Calculated properties

r²SCAN gives tetragonal Mn3CoRh12 (P4/mmm) a mean Mn Bader volume of 9.8 Å³, a mean Co Bader volume of 10.1 Å³ and a mean Rh Bader volume of 14.8 Å³.